{"formula": "TaW2Mo8", "sg": "C2/m", "xc": "r2SCAN", "average Ta Bader charge [e]": 0.66, "average W Bader charge [e]": -0.15, "average Mo Bader charge [e]": -0.05}
{"formula": "Sr3Ga9Al2", "sg": "Immm", "xc": "r2SCAN", "average Sr Bader charge [e]": 1.30, "average Ga Bader charge [e]": -0.53, "average Al Bader charge [e]": 0.46}
{"formula": "intermetallic CsRbZnSn", "sg": "P21/m", "xc": "r2SCAN", "average Cs Bader charge [e]": 0.67, "average Rb Bader charge [e]": 0.71, "average Zn Bader charge [e]": -0.26, "average Sn Bader charge [e]": -1.12}
{"formula": "thallium mercury gallium fluoride TlHgGaF6", "sg": "P312", "xc": "r2SCAN", "average Tl Bader charge [e]": 0.94, "average Hg Bader charge [e]": 1.34, "average Ga Bader charge [e]": 2.18, "average F Bader charge [e]": -0.74}
{"formula": "zirconium rhodium arsenide Zr3Rh4As4", "sg": "Pm", "xc": "r2SCAN", "average Zr Bader charge [e]": 1.66, "average Rh Bader charge [e]": -0.62, "average As Bader charge [e]": -0.63}
{"formula": "rubidium lithium gadolinium bromide Rb2LiGdBr6", "sg": "Fm-3m", "xc": "r2SCAN+rVV10", "average Rb Bader charge [e]": 0.88, "average Li Bader charge [e]": 0.91, "average Gd Bader charge [e]": 1.98, "average Br Bader charge [e]": -0.78}
{"formula": "Pt3BiSbSe2", "sg": "C2/m", "xc": "r2SCAN", "average Pt Bader charge [e]": -0.38, "average Bi Bader charge [e]": 0.76, "average Sb Bader charge [e]": 0.81, "average Se Bader charge [e]": -0.22}
{"formula": "niobium platinum nitride Nb3Pt2N", "sg": "P4132", "xc": "r2SCAN", "average Nb Bader charge [e]": 1.37, "average Pt Bader charge [e]": -1.20, "average N Bader charge [e]": -1.71}
{"formula": "rubidium silver gallium chloride RbAgGa2Cl8", "sg": "P-3", "xc": "r2SCAN+rVV10", "average Rb Bader charge [e]": 0.89, "average Ag Bader charge [e]": 0.65, "average Ga Bader charge [e]": 1.64, "average Cl Bader charge [e]": -0.60}
{"formula": "Sn6Br5Cl7", "sg": "Amm2", "xc": "r2SCAN+rVV10", "average Sn Bader charge [e]": 1.30, "average Br Bader charge [e]": -0.60, "average Cl Bader charge [e]": -0.69}
{"formula": "intermetallic Zr3Ir2PtZn3", "sg": "P-62m", "xc": "r2SCAN", "average Zr Bader charge [e]": 1.71, "average Ir Bader charge [e]": -1.94, "average Pt Bader charge [e]": -1.46, "average Zn Bader charge [e]": 0.07}
{"formula": "intermetallic MgAu3In5", "sg": "C2/c", "xc": "r2SCAN", "average Mg Bader charge [e]": 1.57, "average Au Bader charge [e]": -1.38, "average In Bader charge [e]": 0.51}
{"formula": "ScCu4Zn2", "sg": "I4/mmm", "xc": "r2SCAN", "average Sc Bader charge [e]": 1.60, "average Cu Bader charge [e]": -0.44, "average Zn Bader charge [e]": 0.08}
{"formula": "gallium chromium vanadium oxide GaCrVO6", "sg": "P42nm", "xc": "r2SCAN+U", "average Ga Bader charge [e]": 2.05, "average Cr Bader charge [e]": 2.11, "average V Bader charge [e]": 2.42, "average O Bader charge [e]": -1.10}
{"formula": "intermetallic La3Mg3IrPd2", "sg": "P-62m", "xc": "r2SCAN", "average La Bader charge [e]": 1.30, "average Mg Bader charge [e]": 1.32, "average Ir Bader charge [e]": -3.60, "average Pd Bader charge [e]": -2.13}
{"formula": "Cs2NaSbCl6 double perovskite", "sg": "Fm-3m", "xc": "r2SCAN+rVV10", "average Cs Bader charge [e]": 0.89, "average Na Bader charge [e]": 0.88, "average Sb Bader charge [e]": 1.72, "average Cl Bader charge [e]": -0.73}
{"formula": "calcium ruthenium fluoride Ca2RuF8", "sg": "C2/m", "xc": "r2SCAN", "average Ca Bader charge [e]": 1.71, "average Ru Bader charge [e]": 2.23, "average F Bader charge [e]": -0.71}
{"formula": "strontium holmium copper oxide SrHo2CuO5", "sg": "Pnma", "xc": "r2SCAN+U", "average Sr Bader charge [e]": 1.61, "average Ho Bader charge [e]": 2.14, "average Cu Bader charge [e]": 1.07, "average O Bader charge [e]": -1.39}
{"formula": "gamma-iron disilicide", "xc": "r2SCAN", "average Fe Bader charge [e]": -0.78, "average Si Bader charge [e]": 0.39}
{"formula": "FePd8Al2", "sg": "C2/m", "xc": "r2SCAN", "average Fe Bader charge [e]": 0.81, "average Pd Bader charge [e]": -0.59, "average Al Bader charge [e]": 1.95}
{"formula": "MgMnP4O12", "sg": "C2/c", "xc": "r2SCAN+U", "average Mg Bader charge [e]": 1.80, "average Mn Bader charge [e]": 1.63, "average P Bader charge [e]": 3.89, "average O Bader charge [e]": -1.58}
{"formula": "intermetallic Ti5Pt6Cu", "sg": "Immm", "xc": "r2SCAN", "average Ti Bader charge [e]": 1.46, "average Pt Bader charge [e]": -1.23, "average Cu Bader charge [e]": 0.11}
{"formula": "La2MgSb4", "sg": "P-4m2", "xc": "r2SCAN+rVV10", "average La Bader charge [e]": 1.53, "average Mg Bader charge [e]": 1.51, "average Sb Bader charge [e]": -1.15}
{"formula": "C10H4O4Pb", "sg": "P-1", "xc": "r2SCAN+rVV10", "average Pb Bader charge [e]": 1.47, "average C Bader charge [e]": 0.30, "average O Bader charge [e]": -1.25}